Computed values

* rhombohedral LuLaO3 in R-3: r2SCAN bulk modulus K 131 GPa
* Z-phase CrNbN: HSE06 formation energy -0.5 eV atom⁻¹
* monoclinic KSrN3H6 in P2_1/c: HSE06 calculated Eg 3.5 eV
* Y3Pd20P6 in Fm-3m: r2SCAN ε2 at 633 nm 14
* monoclinic H4CrO2Br2 in C2/m: HSE06 (remark: doubtful: it relaxed to a cell whose proportions differ from the given one's by over 8%) hole effective mass mh* harmonically averaged over directions 1.778 m_0, largest atomic spin magnetic moment 3.719 Bohr magnetons
* orthorhombic VCa3N3 in Cmcm, oxygen at the nitrogen position (O_N), at (x, y, z) = (0.19, 0.62, 0.25), Wyckoff 8g: r2SCAN with HSE06 band edges (remark: further charges may be stable) number of unpaired electrons per defect of charge +1 0.00, number of unpaired electrons per defect of charge 0 1
* orthorhombic Ni4Hf3Ge4 in Immm: LDA bulk modulus K 189 GPa
* tetragonal BeLiP in P4/nmm, silicon at the phosphorus position (SiP): r2SCAN with HSE06 band edges (0/+) CTL above the VBM 0.14 eV, donor ionization energy (0/+) 1.63 eV, acceptor ionization energy (-/0) 0.35 eV, (-/0) CTL below the CBM 1.42 eV
* tetragonal Au2AgCuPd4 in P4/mmm: r2SCAN Au 5d orbital occupancy per atom 9.7, mean energy of the filled gold 5d states measured from the Fermi level -4.10 eV
* orthorhombic CrMnTi4 in Cmme, (2,2) superlattice: r2SCAN calculated Eg 0.0 eV
* Ti3Pt2AuO in Fd-3m: PBEsol mean atomic volume 14 Å^3/atom
* monoclinic Bi2La6Sb3Se in C2/m: r2SCAN+rVV10 Drude plasma frequency 2.59 eV, root-mean-square Fermi velocity 6.24 ×10⁵ m/s, ρ0 × λ 47.0 ×10⁻¹⁶ Ω m², lowest plasma frequency ωp 2.28 eV, maximum plasma energy ħω_p 2.80 eV, ρ0λ along the best axis 40.7 ×10⁻¹⁶ Ω m²
* monoclinic Ga2MnF6 in C2/c: r2SCAN+U formation energy -2.7 eV atom⁻¹
* Fm-3m Al(111) on C2/m Ca3V2O8(201): r2SCAN+rVV10 with HSE06 band edges (remark: this method failed a lab check: a barrier's change between two metals on one substrate) n-type Schottky barrier 0.536 eV, p-type Schottky barrier 4.47 eV
* monoclinic RhNi2Sc8 in C2/m: r2SCAN elastic shear modulus 31.1 GPa, elastic modulus (E) 83.0 GPa, negative ratio of transverse to axial strain 0.33, mass per unit volume 4.44 g/cm3, B 82.9 GPa, universal anisotropy index A^U 0.24
* PuTa3O10 in Fddd: r2SCAN+U mean atomic volume 14 Å^3/atom
* orthorhombic AlZnON in Pca2_1, electrons in the conduction band: r2SCAN+SOC maximum S²σ/τ at room temperature 2.2 ×10¹⁰ W/(m K² s), maximum S²σ/τ at 600 K 6.0 ×10¹⁰ W/(m K² s), maximum S²σ/τ at 900 K 11 ×10¹⁰ W/(m K² s)
* SnIr2Te6 in C2/m: HSE06 calculated band gap including spin-orbit coupling 0.00 eV
* monoclinic YTmRb2S4 in P2/m: r2SCAN+rVV10 VB1–VB2 splitting 0.00 eV
* monoclinic Mg2Ba2As3 in C2/m, positive charge carriers (holes): r2SCAN+SOC (remark: The undoped crystal's own electrons and holes change the coefficient by 10 μV/K or more up to 10¹⁸ per cm³ at 600 K and up to 10¹⁹ at 900 K, and the second set's often at heavier doping and lower temperature too. Those values hang on the gap, and on giving electrons and holes the same relaxation time. r2SCAN usually makes a gap too narrow) Seebeck coefficient at room temperature and a carrier concentration of 1e+18 cm⁻³ 518 μV/K, Seebeck coefficient at room temperature and a carrier concentration of 1e+19 cm⁻³ 322 μV/K, Seebeck coefficient at room temperature and a carrier concentration of 1e+20 cm⁻³ 137 μV/K
* tetragonal AgPd3Ca2As4 in P-4m2, magnesium at the silver position (MgAg), 1 in every 4 substituted: HSE06 electronic DOS in a window of about ±0.4 eV centered on the Fermi energy 0.294 states/eV per atom
* Sr4Si23 in Pm-3n: r2SCAN mean atomic volume 20 Å^3/atom
* orthorhombic CdBaK2P2 in Pmc2_1: r2SCAN+rVV10 effective mass of electrons along the crystallographic a axis 0.14 m_0, electron effective mass along c 0.24 m_0, electron mass parallel to the b-axis 0.26 m_0
* rhombohedral ZnCdTe2 in R3m: LDA mean atomic volume 31 Å^3/atom
* HfWPt4 in Pmmm: r2SCAN elastic Debye temperature θD 306.0 K
* orthorhombic GaZnMg2 in Amm2: r2SCAN resistivity–mean free path product along the worst axis 20.7 ×10⁻¹⁶ Ω m²
* orthorhombic Al10Ag2La in Fmmm: r2SCAN DOS(EF) 0.35 per eV per atom
* orthorhombic Pd3Mg2Si in Cmmm: r2SCAN DOS(EF) 0.34 per eV per atom
* trigonal Ag2KCs3F9 in P-3m1: r2SCAN formation energy -2.3 eV atom⁻¹
* orthorhombic ThLiKS3 in Cmcm: r2SCAN+rVV10 C44 6.4 GPa, C55 31.6 GPa, C66 18.3 GPa
* cubic Sn2Ba6NS in Fm-3m: r2SCAN+rVV10 Bader volume averaged over Ba sites 31.3 Å3, Bader volume averaged over Sn sites 69.3 Å3, Bader volume averaged over N sites 18.9 Å3, Bader volume averaged over S sites 31.5 Å3
* tetragonal YInP2O8 in I-4m2: r2SCAN formation energy -2.7 eV atom⁻¹